According to r2SCAN, Ge₄La₅Y (P312) has a unit-cell volume of 1476 Å³ and a number of atoms in the cell of 50. At the SevenNet-l3i5 (machine-learned potential) level, ordered Al₀.₇₅In₀.₂₅O (Amm2) shows a unit-cell volume (16 atoms) of 238.9 Å³ and a volume per atom of 14.93 Å³. At the r2SCAN level, AlSb₂Zr₅ (I4/mcm) shows a unit-cell volume (32 atoms) of 690.6 Å³. At the PBE+D3(BJ) level, ordered Al₁.₅Ga₁.₅N₂P (Amm2) shows a unit-cell volume of 335.4 Å³ and a number of atoms in the cell of 24.